Calculated properties

Formula, Symmetry, measured, Method, Remark, Result
AuCa2P, P21/m, -, r²SCAN, -, energy above the convex hull 21 meV/atom; cohesive energy (E_coh) 3.85 eV atom⁻¹; ρ_calc 5.41 g/cc; ΔE_f with SOC -1.096 eV atom⁻¹
lanthanum tungsten nitride, C2/c, -, r²SCAN, -, energy above the convex hull 34 meV/atom; cohesive energy (E_coh) 6.44 eV atom⁻¹; ρ_calc 7.31 g/cc; ΔE_f with SOC -1.175 eV atom⁻¹
GaInO3, R-3, -, r²SCAN, -, energy above the convex hull 44 meV/atom; cohesive energy (E_coh) 4.68 eV atom⁻¹; ρ_calc 6.94 g/cc
Rb4LiCu3F12, I4/mmm, -, r²SCAN, -, energy above the convex hull 0.0 meV/atom; cohesive energy (E_coh) 3.84 eV atom⁻¹; ρ_calc 4.67 g/cc
Pb9K4, P21/m, -, r²SCAN, -, energy above the convex hull 0.0 meV/atom; cohesive energy (E_coh) 2.48 eV atom⁻¹; ρ_calc 6.54 g/cc; ΔE_f with SOC -0.309 eV atom⁻¹
BaMnO3, P63cm, "BaMnO3 (β, hexagonal, P63/mmc): density = 6.11 g/cm³ (X-ray density)", r²SCAN+U, -, energy above the convex hull 0.0 meV/atom; ρ_calc 5.79 g/cc
C19H13N, C2/c, -, r²SCAN+rVV10, -, energy above the convex hull 174 meV/atom; cohesive energy (E_coh) 5.47 eV atom⁻¹; ρ_calc 1.41 g/cc
Ho2C3O9, I213, -, r²SCAN, 4f levels left out, energy above the convex hull 0.0 meV/atom; ρ_calc 4.55 g/cc
NaLiAl2Te4, I-4, -, r²SCAN+rVV10, -, energy above the convex hull 21 meV/atom; cohesive energy (E_coh) 3.33 eV atom⁻¹; ρ_calc 3.88 g/cc; ΔE_f with SOC -0.790 eV atom⁻¹
BaLi2PH, Cmcm, -, r²SCAN, -, energy above the convex hull 0.0 meV/atom; cohesive energy (E_coh) 3.06 eV atom⁻¹; ρ_calc 3.42 g/cc
WTeO6, Fm-3m, -, r²SCAN, -, energy above the convex hull 58 meV/atom; cohesive energy (E_coh) 4.97 eV atom⁻¹; ρ_calc 6.29 g/cc; ΔE_f with SOC -1.547 eV atom⁻¹
ye'elimite (C4A3$), I-43m, "Ca4Al6O12(SO4) (cubic, distorted sodalite type, I4132): density = 2607 kg/m³, or 2.607 g/cm³ (X-ray)", r²SCAN, -, energy above the convex hull 37 meV/atom; cohesive energy (E_coh) 5.98 eV atom⁻¹; ρ_calc 2.70 g/cc
TmTl2KCl6, R-3, -, r²SCAN+rVV10, 4f levels left out, energy above the convex hull 17 meV/atom; ρ_calc 4.47 g/cc; ΔE_f with SOC -2.013 eV atom⁻¹
RbZn2HP2O8, P-1, "density = 3.253 g/cm³ (single crystal, 293 K, X-ray density, single-crystal X-ray diffraction)", r²SCAN, -, energy above the convex hull 0.0 meV/atom; cohesive energy (E_coh) 4.68 eV atom⁻¹; ρ_calc 3.25 g/cc
Hg2CeRbI8, P-1, -, r²SCAN+U, -, energy above the convex hull 49 meV/atom; ρ_calc 4.62 g/cc
BaAsF5, P-1, -, r²SCAN, -, energy above the convex hull 0.0 meV/atom; cohesive energy (E_coh) 4.42 eV atom⁻¹; ρ_calc 4.58 g/cc